Computed values

r2SCAN run on La2IrGe3 in P6/mmm, no. 191 finished: DOS within ~0.4 eV of EF = 0.404 states/eV per atom
vdW-DF-cx run on TaVIr6Al4 in I4/mmm, no. 139 finished: DOS within ~0.4 eV of EF = 0.374 states/eV per atom
LDA run on ZrRuCoGa in F-43m, no. 216, Mn replacing Co (Mn_Co), 25% Mn substitution finished: DOS within ~0.4 eV of EF = 0.541 states/eV per atom, spin polarisation in the vicinity of the Fermi level = -32.71 %, cell spin magnetic moment = 1.335 Bohr magnetons, maximum local spin moment = 1.291 Bohr magnetons
r2SCAN run on Co4Mn3NiB4 in Amm2 (remark: doubtful) finished: DOS within ~0.4 eV of EF = 0.419 states/eV per atom, spin polarisation in the vicinity of the Fermi level = 6.49 %, highest zone-center phonon frequency of the computed cell = 575.0 cm^-1, maximum local spin moment = 3.034 Bohr magnetons, ΔH_mix relative to CoNiB (Fmmm) and CoMnB (Fmmm) = -48.43 meV per atom
LDA run on HfIrAl5 in P4/mmm, Ta substituting for Hf, 1 in 4 finished: DOS within ~0.4 eV of EF = 0.382 states/eV per atom
HSE06 run on Ta2MoCu6Al3 in Cmmm, no. 65 finished: DOS within ~0.4 eV of EF = 0.309 states/eV per atom, ΔH_mix relative to TaCu2Al (P4/mmm) and MoCu2Al (P4/mmm) = -26.64 meV per atom
rev-vdW-DF2 run on FeBi2 in I4/mcm, no. 140, ↑↑↓↓ spin order finished: DOS within ~0.4 eV of EF = 1.067 states/eV per atom, maximum local spin moment = 2.269 Bohr magnetons
HSE12s run on InGa6N4As3 in R3m finished: DOS within ~0.4 eV of EF = 0.070 states/eV per atom
MS-PBEl run on L12 VRh3, Sb replacing vanadium (Sb_V), sublattice concentration 1/8 finished: DOS within ~0.4 eV of EF = 0.624 states/eV per atom
PBEsol run on PtAg2 in P2/m finished: DOS within ~0.4 eV of EF = 0.417 states/eV per atom
SCAN+rVV10 run on WVMoCr in P4mm, no. 99 finished: DOS within ~0.4 eV of EF = 0.548 states/eV per atom
r2SCAN+rVV10 run on ScZr2InN in P4/mmm, no. 123, neutral Sc-on-Zr antisite defect (Sc_Zr), 30-atom supercell finished: DOS within ~0.4 eV of EF = 0.592 states/eV per atom